## BaTa2O3(AsO4)2 (R-3m, rhombohedral), conduction electrons
r²SCAN + spin-orbit coupling results
peak relaxation-time-normalized power factor at 300 K: 5.3 ×10¹⁰ W/(m K² s)
peak relaxation-time-normalized power factor at 600 K: 16 ×10¹⁰ W/(m K² s)
peak relaxation-time-normalized power factor at 900 K: 33 ×10¹⁰ W/(m K² s)

## BaTi(AsO4)2 (C2/m), holes
HSE06 + spin-orbit coupling results
peak relaxation-time-normalized power factor at 300 K: 18 ×10¹⁰ W/(m K² s)
peak relaxation-time-normalized power factor at 600 K: 31 ×10¹⁰ W/(m K² s)
peak relaxation-time-normalized power factor at 900 K: 37 ×10¹⁰ W/(m K² s)

## Ag3Sn2Ge3P6 (I-43m, cubic), hole transport
HSE06 + spin-orbit coupling results
peak relaxation-time-normalized power factor at 300 K: 24 ×10¹⁰ W/(m K² s)
peak relaxation-time-normalized power factor at 600 K: 34 ×10¹⁰ W/(m K² s)
peak relaxation-time-normalized power factor at 900 K: 39 ×10¹⁰ W/(m K² s)

## La2PdS3 (C2/c), holes
r²SCAN + spin-orbit coupling results
peak relaxation-time-normalized power factor at 300 K: 15 ×10¹⁰ W/(m K² s)
peak relaxation-time-normalized power factor at 600 K: 23 ×10¹⁰ W/(m K² s)
peak relaxation-time-normalized power factor at 900 K: 27 ×10¹⁰ W/(m K² s)